DFT results

Pb4SnTe5 (space group R-3m) by HSE -> cell volume (hexagonal axes) 1023 Å³, number of formula units Z 3
Cs2CdCl2Br2 (space group I4/mmm) by WC -> unit cell volume 492.1 Å³, number of formula units Z 2
Cs6RbPdTe2 (space group P1) by GGA-PBE -> unit cell volume (Z = 2) 1224 Å³, volume per atom 61.22 Å³
Li3Cu7 (space group C2/m) by GGA-PBEsol -> conventional cell volume (Z = 2) 231.8 Å³
NaNb3O8 (space group C2/c) by GGA-PBEsol -> cell volume V 584.2 Å³, number of formula units Z 4, volume per atom 12.17 Å³
RaPbHf2S6 (space group R3) by r²SCAN+rVV10 -> unit cell volume (hexagonal axes, Z = 3) 731.4 Å³, volume per atom 24.38 Å³
cubic CdS (space group F-43m) by HSE -> volume of the conventional unit cell 203.9 Å³, number of formula units Z 4, volume per atom 25.49 Å³
Sc2Zr2Co2In5 (space group P2/m) by r²SCAN -> volume of the unit cell (Z = 1) 223.6 Å³, volume per atom 20.33 Å³
pyrite-type MgSe2 by BLYP -> unit cell volume (Z = 4) 291.6 Å³, volume per atom 24.30 Å³
W7Ag (space group Cmmm) by r²SCAN -> conventional cell volume (Z = 2) 256.7 Å³
RuFe2 (space group Fmmm) by GGA-PBE -> volume of the unit cell (Z = 4) 153.4 Å³
Ba12Pd6In (space group Im-3) by r²SCAN -> unit cell volume (Z = 2) 1514 Å³, volume per atom 39.85 Å³